Sr$_{4}$Al$_{3}$Sn [Pmm2]; DFT (r2SCAN); unit cell volume 272.3 Å³; number of atoms in the cell 8
AgVO3 [C2]; DFT (PBE); unit cell volume (30 atoms) 529.2 Å³
Sc$_{3}$N [R-3m]; DFT (r2SCAN); cell volume (hexagonal axes, 24 atoms) 433.4 Å³
Sn3SiGe4 [Amm2]; MS-PBEl; volume of the conventional unit cell (16 atoms) 435.3 Å³